r2SCAN meta-GGA predicts that CoNi4In (#216) has a V/N of 12.4 Å³ per atom.

HSE06 hybrid DFT gives Cu3Ga3Se4S2 (#5) a computed minimum direct energy gap of 1.50 eV and a calculated density of 5.13 g cm⁻³.

DFT (PBEsol) predicts that the neutral V_N defect (next to 1 Mo and 3 W) in TaWMo2N4 (#156) (32 atoms/cell) has a density of states within about 0.4 eV of the Fermi energy of 0.613 states/eV per atom.

DFT (PBEsol) gives ordered Sc0.5Al0.5N (#156) a bulk modulus K of 162 GPa.

r2SCAN meta-GGA predicts that LiMg2InS4 (#10) has a mh* along the heaviest direction of 1.60 m_e, a separation ΔE between the top valence band and the next lower band at the hole band edge of 0.57 eV, a minimum direct CB1–CB2 splitting near the CBM of 3.36 eV, a closest approach in energy of the top valence band to the next lower band around the VBM of 0.00 eV, an energy of the lowest opposite-spin conduction state above the conduction band minimum of 0.00 eV and a splitting between the spin-up and spin-down valence band maxima of 0.00 eV.

DFT (PBEsol) predicts that rock-salt LiF (+1.5% uniaxial deformation along [001]) has a lowest zone-centre optic mode frequency (negative when imaginary) of 258.4 cm-1.

r2SCAN meta-GGA predicts that Eu2Hf2O5S2 (#139) has a calculated density of 7.14 g cm⁻³, a decomposition energy (negative if stable) of 50 meV per atom, an energy of cohesion of 6.53 eV per atom and a DOS(EF) of 0.42 per eV per atom.

r2SCAN meta-GGA predicts that BeZnS2 (#115) (+1% uniaxial deformation along [100]) has a harmonic mean of the directional hole effective masses of 0.462 m_e, an E_strain of 0.638 meV per atom and a uniaxial stress σ (positive in tension) of 1.255 GPa.

DFT (PBEsol) predicts that rock-salt InN has a unit cell dimension a of 4.640 Å, a calculated density of 8.563 g cm⁻³, a mean nearest-neighbour distance of 2.320 Å and a mean In–neighbor distance (6 nearest neighbors) of 2.320 Å. Experiment gives InN (hexagonal, P63mc) a density of 6.88 g/cm³ (298 K).

r²SCAN+rVV10 predicts that K2CuBe3P3 (P63mc) has a computed band gap Eg of 0.44 eV.

r²SCANh gives Föppl-structure Li2O2 a net magnetization of 0.00 μB/atom.

PET-OMAD gives CsRbF2 (Fd-3m) a temperature derivative of pressure at constant volume and 300 K from a machine-learned interatomic potential of 3.21 MPa/K.